Computed values

| Compound | Space group | Case | Theory | Remark | Result |
|---|---|---|---|---|---|
| Zn3Ge5 | R-3m | - | LAK | doubtful | density of states N(E) averaged over approximately EF ± 0.2 eV 0.318 states/eV per atom |
| (112̄0) TiVMo₂N₄ surface | #156 | 7.0 Å film | AM05 | - | density of states N(E) averaged over approximately EF ± 0.2 eV 0.517 states/eV per atom |
| ScCo₂Ag | #123 | - | HSE06 | - | density of states N(E) averaged over approximately EF ± 0.2 eV 0.327 states/eV per atom; spin polarization around the Fermi energy -35.74 %; largest single-site spin moment (m_max) 1.622 μ_B |
| HfBiTe | - | ultrathin sheet, two layers, parallel, Te over Te | r²SCAN+D3(BJ) | - | density of states N(E) averaged over approximately EF ± 0.2 eV 0.414 states/eV per atom; interlayer binding energy of the bilayer 0.431 J/m^2 |
| SnCSi | #44 | +2.4% biaxial strain in the (001) plane | LDA | - | density of states N(E) averaged over approximately EF ± 0.2 eV 0.159 states/eV per atom; energy relative to the unstrained structure 10.58 meV/atom; mean biaxial stress (tension positive) 4.131 GPa |
| Ni₂AuCu₃ | #123 | - | optPBE-vdW | doubtful: the average over energy may be far from the value at the Fermi level itself, and can even change the other way | density of states N(E) averaged over approximately EF ± 0.2 eV 0.702 states/eV per atom |
| Ti₃Ir₂In₃ | #189 | - | r2SCAN | - | density of states N(E) averaged over approximately EF ± 0.2 eV 0.333 states/eV per atom |
| Au₃Cu | #139 | -1.2% biaxial strain in the (100) plane | r²SCAN+D4 | - | density of states N(E) averaged over approximately EF ± 0.2 eV 0.272 states/eV per atom; Fermi-surface average of vF 11.76 10⁵ m/s; energy relative to the unstrained structure 0.406 meV/atom; mean biaxial stress (tension positive) -0.592 GPa |
| Fe₃Se | #63 | - | WC | - | density of states N(E) averaged over approximately EF ± 0.2 eV 0.834 states/eV per atom; spin polarization around the Fermi energy -38.82 %; largest single-site spin moment (m_max) 2.751 μ_B |
| TaMnIrNi | #47 | - | PBEsol+SOC | - | density of states N(E) averaged over approximately EF ± 0.2 eV 0.861 states/eV per atom; largest single-site spin moment (m_max) 1.938 μ_B; maximum absolute site-resolved orbital moment m_orb 0.016 μ_B |
| RuAu3Al4 | P4/mmm | on the lattice of RuPt3Al4 | optPBE-vdW | - | density of states N(E) averaged over approximately EF ± 0.2 eV 0.389 states/eV per atom |
| FeCoB₂ | #38 | +3% biaxial strain in the (100) plane | optB86b-vdW | - | density of states N(E) averaged over approximately EF ± 0.2 eV 0.643 states/eV per atom; Fermi-surface average of vF 2.130 10⁵ m/s; spin polarization around the Fermi energy -28.71 %; largest single-site spin moment (m_max) 1.029 μ_B |
| Pd₃Rh | #221 | - | PBEsol | - | density of states N(E) averaged over approximately EF ± 0.2 eV 1.832 states/eV per atom; intraband plasma frequency ωp (isotropic average) 7.508 eV; direction-averaged resistivity scaling figure of merit (ρ0λ) 4.128 10⁻¹⁶ Ω m² |
| ScPdAuZn | #216 | - | PBEsol | - | density of states N(E) averaged over approximately EF ± 0.2 eV 0.464 states/eV per atom; Fermi-surface average of vF 7.020 10⁵ m/s; G_Hill 26.82 GPa; polycrystalline Young's modulus (Hill) 75.41 GPa; elastic constant C11 146.9 GPa; elastic constant C12 127.1 GPa |
| anti-CdI2-type ditantalum carbide | - | +3.6% shear strain between [11-20] and [1-100] | rSCAN | - | density of states N(E) averaged over approximately EF ± 0.2 eV 0.230 states/eV per atom |
| Nb₅CN₄ | #187 | - | PBEsol | - | density of states N(E) averaged over approximately EF ± 0.2 eV 0.302 states/eV per atom; G_Hill 199.9 GPa; polycrystalline Young's modulus (Hill) 498.0 GPa; elastic constant C11 560.6 GPa; elastic constant C12 232.9 GPa; elastic constant C13 138.6 GPa |
| MgGa₂Ge | #123 | - | r2SCAN | doubtful: it relaxed to a cell whose proportions differ from the given one's by over 8% | density of states N(E) averaged over approximately EF ± 0.2 eV 0.388 states/eV per atom; Fermi-surface average of vF 10.44 10⁵ m/s; G_Hill 12.37 GPa; polycrystalline Young's modulus (Hill) 34.73 GPa; elastic constant C11 98.68 GPa; elastic constant C12 47.48 GPa |
| Cd₂LaInSi | #107 | - | PBEsol | - | density of states N(E) averaged over approximately EF ± 0.2 eV 0.526 states/eV per atom |
| SrPbZnSb₂ | #36 | - | r2SCAN | - | density of states N(E) averaged over approximately EF ± 0.2 eV 0.051 states/eV per atom |
| MgLa₂CoAu | #123 | - | SCAN | - | density of states N(E) averaged over approximately EF ± 0.2 eV 0.571 states/eV per atom |
| (0001) Sc₄Pd₂Al surface | #166 | 14.7 Å film | rev-vdW-DF2 | - | density of states N(E) averaged over approximately EF ± 0.2 eV 0.732 states/eV per atom |
| famatinite Cu3SbS4 | I-42m | +2.4% biaxial strain in the (100) plane, other dimensions held | r²SCAN+SOC | - | density of states N(E) averaged over approximately EF ± 0.2 eV 0.198 states/eV per atom; energy relative to the unstrained structure 10.71 meV/atom; mean biaxial stress (tension positive) 3.582 GPa |
| LaRhGa | #189 | - | BEEF-vdW | - | density of states N(E) averaged over approximately EF ± 0.2 eV 0.828 states/eV per atom |
| ordered Sn₀.₆₂₅Ge₀.₃₇₅ | #1 | - | LDA | - | density of states N(E) averaged over approximately EF ± 0.2 eV 0.281 states/eV per atom |